ZnV2O6 [Pbcn], Mo on V's site | HSE | (+1/0) charge transition level above the VBM 2.49 eV | (+1/0) charge transition level below the CBM 1.02 eV
Y2MnNi3Ga4 [P-4m2] | r²SCAN | bare plasma frequency ωpl 3.06 eV | root-mean-square Fermi velocity 3.16 ×10⁵ m/s | ρλ 17.6 ×10⁻¹⁶ Ω m² | minimum unscreened plasma frequency 1.69 eV | maximum plasma energy ħω_p 3.56 eV | product of bulk resistivity and mean free path (ρ0λ) along the optimal axis 13.1 ×10⁻¹⁶ Ω m²
BiScTe3 [R3m], (11-20) surface | r2SCAN+rVV10 | surface energy per unit area 0.67 J m-2
Hf3VO8 [Immm] | AM05 | DOS near EF (about ±0.4 eV) 0.300 states/eV per atom | spin polarization near EF 98.58 % | largest single-site spin moment (m_max) 0.987 μB
ordered PbSi0.25Ge0.75 [P3m1, trigonal] | SevenNet-0 (machine-learned potential) | frequency of the lowest Γ-point optical mode (negative values denote imaginary frequencies) 16.67 1/cm
CuZr [Pm-3m, cubic] | r²SCAN | Zr-4d N(EF) per eV per Zr atom 0.70 | Cu-3d N(EF) per eV per Cu atom 0.10
Pt5Cu4Al [P4/mmm] | r²SCAN | E_form -0.37 eV per atom
Ir2Bi2O7 pyrochlore(111) surface, outermost layer 3 O, subsurface BiIr3 | r²SCAN | work function Φ 3.87 eV
Pd3Hf2Sc [P4/mmm, tetragonal] | r²SCAN | volume per atom 18.2 Å3/atom
UZnCsSe3 [Cmcm, orthorhombic] | r2SCAN+rVV10 | volume per atom 31.2 Å3/atom
Sn4SF6 [Cmc21, orthorhombic] | r2SCAN+rVV10 | E above hull 70 meV per atom | atomisation energy per atom 4.05 eV per atom | ρ_calc 4.60 g/cm^3 | E_form (SOC) -2.016 eV per atom
AlGaSr [P4/nmm, tetragonal] | r²SCAN | strontium electric field gradient (Vzz) 1.31 ×10²¹ V/m² | strontium electric field gradient (EFG) asymmetry parameter 0.00 | magnitude of CQ(Sr) 9.63 MHz | highest Sr NQR frequency 1.60 MHz | gallium electric field gradient (Vzz) -0.23 ×10²¹ V/m² | gallium electric field gradient (EFG) asymmetry parameter 0.00
LaBa3Se3I [Pm-3m, cubic] | a learned potential, on a structure that the potential relaxed and DFT didn't | volume after relaxation with a machine-learning interatomic potential instead of DFT 33.93 Å3/atom | MLIP formation energy (MLIP-relaxed structure, no DFT relaxation) -2.015 eV per atom | energy relative to competing phases from a machine-learning potential, on a geometry optimized with the potential but not with DFT 158 meV per atom
RbCuNpS3 [Cmcm] | r²SCAN | compression modulus 36 GPa
VNiMg30O32 [P4/mmm, tetragonal], at 600 K | r2SCAN+U | κL along a 17 W m-1 K-1 | lattice thermal conductivity κl in the b direction 17 W m-1 K-1 | phonon thermal conductivity parallel to c 17 W m-1 K-1
SrGa2Br6 [R3] | r2SCAN + SOC | SOC-induced valence-band spin splitting 20 meV | spin splitting of the conduction band 0.00 meV
PtPd5Sr4P6 [Immm, orthorhombic] | r²SCAN | compression modulus 102 GPa
GaZnCo2 [I4/mmm, tetragonal] | r²SCAN | net magnetic moment μ 0.00 μB/atom
CuAuO2 [C2/m] | r²SCAN | compression modulus 77 GPa
MoCs3F6 [Fm-3m, cubic] | r2SCAN+U | net magnetic moment μ 0.30 μB/atom
USiSe [I4/mmm, tetragonal] | r²SCAN | Re εr at 633 nm wavelength 5.9 | imaginary dielectric function ε2(633 nm) 13
Al4Cu2Zr [P21/m, monoclinic] | r²SCAN | elastic shear modulus 71.6 GPa | Young's modulus (Y) 178 GPa | Poisson's ratio σ 0.24 | ρ_calc 5.05 g/cm^3 | bulk modulus 113 GPa | universal anisotropy index A^U 0.53
PtCoF6 [P-31c, trigonal] | r2SCAN+U (remark: without LO-TO splitting) | top zone-centre optical mode 630 1/cm
cementite (Fe3C) [Pnma] | r²SCAN | ρ_calc 7.75 g/cm^3 | decomposition energy (negative if stable) 157 meV per atom | atomisation energy per atom 5.25 eV per atom | total density of states (TDOS) at EF 0.59 per eV per atom; vs measured: density 7.82 g/cm³ (cementite)